Task: estimate the PBEsol result for CaCo2P2 in I4/mmm.
Answer: current weighted mean free path at 300 K 8.1 nm and currents spin polarisation towards the majority -21 %

Task: estimate the PBEsol result for Heusler Ru2FeSi.
Answer: current weighted mean free path at 300 K 7.1 nm and currents spin polarisation towards the majority 15 %